r²SCAN gives ZrMn2Si2 (I4/mmm, #139) a heat of formation of -0.62 eV/atom.